Computed values

r2SCAN meta-GGA predicts that Sc3Hf (Pmm2) has a shear elastic modulus of 40.3 GPa, a Young's modulus of 101 GPa, a Poisson ratio (ν) of 0.25, a density of 5.44 g/cm3, a bulk modulus of 67.0 GPa and a universal anisotropy index A^U of 0.03.

r2SCAN meta-GGA predicts that YCu2AlGe (I4mm) has a shear elastic modulus of 51.3 GPa, a Young's modulus of 132 GPa, a Poisson ratio (ν) of 0.29, a density of 6.21 g/cm3, a bulk modulus of 105 GPa and a universal anisotropy index A^U of 0.19.

r2SCAN meta-GGA predicts that BiSc2P (No. 194) has a shear elastic modulus of 40 GPa and a Young's modulus of 103 GPa.

r2SCAN meta-GGA gives PtRh3V12 (No. 47) a shear elastic modulus of 115 GPa, a Young's modulus of 296 GPa, a Poisson ratio (ν) of 0.29, a density of 8.61 g/cm3, a bulk modulus of 235 GPa and a universal anisotropy index A^U of 0.29.

DFT (PBEsol) gives V2Ti (No. 139) a shear elastic modulus of 37 GPa and a Young's modulus of 104 GPa.

r2SCAN meta-GGA gives ZnRh (No. 221) a shear elastic modulus of 83.6 GPa, a Young's modulus of 220 GPa, a Poisson ratio (ν) of 0.31, a density of 10.5 g/cm3, a bulk modulus of 196 GPa and a universal anisotropy index A^U of 0.70.

r2SCAN meta-GGA gives Ga4RhLaGe2 (No. 123) a shear elastic modulus of 30.7 GPa, a Young's modulus of 83.1 GPa, a Poisson ratio (ν) of 0.35, a density of 7.28 g/cm3, a bulk modulus of 93.9 GPa and a universal anisotropy index A^U of 0.39.

r2SCAN+rVV10 gives CeKGeSe4 (No. 4) a shear elastic modulus of 13.9 GPa, a Young's modulus of 35.0 GPa, a Poisson ratio (ν) of 0.26, a density of 4.62 g/cm3, a bulk modulus of 23.2 GPa and a universal anisotropy index A^U of 0.66. Experimentally, CeKGeSe4 (monoclinic) has a density of 4.57 g/cm³ (calculated from X-ray cell).

r2SCAN meta-GGA predicts that α-LiSiON has a shear elastic modulus of 90.0 GPa, a Young's modulus of 213 GPa, a Poisson ratio (ν) of 0.18, a density of 2.76 g/cm3, a bulk modulus of 110 GPa and a universal anisotropy index A^U of 0.31.

r2SCAN meta-GGA predicts that Co2MnY2 (No. 71) has a shear elastic modulus of 33.0 GPa, a Young's modulus of 87.3 GPa, a Poisson ratio (ν) of 0.32, a density of 6.18 g/cm3, a bulk modulus of 81.7 GPa and a universal anisotropy index A^U of 0.50.

r2SCAN+rVV10 gives C10H10ClNO3 (P21) a shear elastic modulus of 5.4 GPa, a Young's modulus of 14.5 GPa, a Poisson ratio (ν) of 0.34, a density of 1.62 g/cm3, a bulk modulus of 13.6 GPa and a universal anisotropy index A^U of 1.9.

r2SCAN meta-GGA predicts that GaTb3O6 (No. 36) has a shear elastic modulus of 67.9 GPa, a Young's modulus of 178 GPa, a Poisson ratio (ν) of 0.31, a density of 7.95 g/cm3, a bulk modulus of 153 GPa and a universal anisotropy index A^U of 0.35.

r2SCAN meta-GGA gives francium hydride (No. 225) a shear elastic modulus of 7 GPa and a Young's modulus of 16 GPa.

r2SCAN meta-GGA gives RuFe3V4 (No. 123) a shear elastic modulus of 84.7 GPa, a Young's modulus of 216 GPa, a Poisson ratio (ν) of 0.27, a density of 7.75 g/cm3, a bulk modulus of 158 GPa and a universal anisotropy index A^U of 0.08.

r2SCAN+rVV10 predicts that Mg2Cu8Ag10O15 (No. 88) has a shear elastic modulus of 16 GPa and a Young's modulus of 47 GPa.

r2SCAN meta-GGA gives GaRu2CaP (No. 107) a shear elastic modulus of 59.5 GPa, a Young's modulus of 152 GPa, a Poisson ratio (ν) of 0.28, a density of 6.69 g/cm3, a bulk modulus of 113 GPa and a universal anisotropy index A^U of 0.55.

r2SCAN+rVV10 predicts that Pt3Ba8P (No. 166) has a shear elastic modulus of 6.0 GPa, a Young's modulus of 15.9 GPa, a Poisson ratio (ν) of 0.33, a density of 5.18 g/cm3, a bulk modulus of 14.9 GPa and a universal anisotropy index A^U of 1.9.

r2SCAN meta-GGA predicts that CoFeHf2Sb2 (No. 115) has a shear elastic modulus of 82 GPa and a Young's modulus of 206 GPa.

r2SCAN meta-GGA predicts that Ta3Mo2Rh (Cmmm) has a shear elastic modulus of 107 GPa, a Young's modulus of 281 GPa, a Poisson ratio (ν) of 0.31, a density of 14.2 g/cm3, a bulk modulus of 247 GPa and a universal anisotropy index A^U of 0.30.

r2SCAN meta-GGA gives La2Mo3O12 (P-421m) a shear elastic modulus of 22.1 GPa, a Young's modulus of 58.0 GPa, a Poisson ratio (ν) of 0.31, a density of 3.90 g/cm3, a bulk modulus of 51.5 GPa and a universal anisotropy index A^U of 0.14. Experimentally, La2Mo3O12 (tetragonal) has a density of 4.77 g/cm³ (289 K).

r2SCAN meta-GGA predicts that PbSn(PO4)2 (P21/c) has a shear elastic modulus of 41.9 GPa, a Young's modulus of 103 GPa, a Poisson ratio (ν) of 0.23, a density of 5.38 g/cm3, a bulk modulus of 58.4 GPa and a universal anisotropy index A^U of 0.84.

r2SCAN+rVV10 predicts that ZrSc4Sb5 (No. 71) has a shear elastic modulus of 45.1 GPa, a Young's modulus of 113 GPa, a Poisson ratio (ν) of 0.26, a density of 5.85 g/cm3, a bulk modulus of 78.1 GPa and a universal anisotropy index A^U of 1.2.

r2SCAN meta-GGA predicts that GaRu3Nb2 (No. 123) has a shear elastic modulus of 76.5 GPa, a Young's modulus of 207 GPa, a Poisson ratio (ν) of 0.36, a density of 10.3 g/cm3, a bulk modulus of 239 GPa and a universal anisotropy index A^U of 0.73.

r2SCAN meta-GGA gives PtMgLaGe2 (No. 119) a shear elastic modulus of 57.0 GPa, a Young's modulus of 144 GPa, a Poisson ratio (ν) of 0.26, a density of 8.35 g/cm3, a bulk modulus of 99.9 GPa and a universal anisotropy index A^U of 0.09.

r2SCAN meta-GGA predicts that Zn3Au3Mg (No. 148) has a shear elastic modulus of 34.4 GPa, a Young's modulus of 92.9 GPa, a Poisson ratio (ν) of 0.35, a density of 11.2 g/cm3, a bulk modulus of 103 GPa and a universal anisotropy index A^U of 0.08.

r2SCAN meta-GGA gives Al4Cu (No. 87) a shear elastic modulus of 46.1 GPa, a Young's modulus of 120 GPa, a Poisson ratio (ν) of 0.31, a density of 3.80 g/cm3, a bulk modulus of 103 GPa and a universal anisotropy index A^U of 0.21.

r2SCAN meta-GGA predicts that IrFe4Ta (No. 156) has a shear elastic modulus of 81 GPa and a Young's modulus of 214 GPa.

r2SCAN meta-GGA gives AlIrCa (No. 62) a shear elastic modulus of 33.5 GPa, a Young's modulus of 90.3 GPa, a Poisson ratio (ν) of 0.35, a density of 7.46 g/cm3, a bulk modulus of 98.7 GPa and a universal anisotropy index A^U of 1.4.

r2SCAN meta-GGA gives Zr2Ru5Si3 (R-3m) a shear elastic modulus of 112 GPa and a Young's modulus of 291 GPa.

r2SCAN meta-GGA gives Sn2MgCa2 (No. 127) a shear elastic modulus of 29.7 GPa, a Young's modulus of 72.4 GPa, a Poisson ratio (ν) of 0.22, a density of 3.97 g/cm3, a bulk modulus of 42.8 GPa and a universal anisotropy index A^U of 0.23.

r2SCAN meta-GGA predicts that Mg3CdO4 (Cmmm) has a shear elastic modulus of 98.2 GPa, a Young's modulus of 244 GPa, a Poisson ratio (ν) of 0.24, a density of 5.00 g/cm3, a bulk modulus of 159 GPa and a universal anisotropy index A^U of 0.11.

r2SCAN+U gives Ir2NiSr3O9 (No. 164) a shear elastic modulus of 78.3 GPa, a Young's modulus of 203 GPa, a Poisson ratio (ν) of 0.30, a density of 7.66 g/cm3, a bulk modulus of 168 GPa and a universal anisotropy index A^U of 0.04.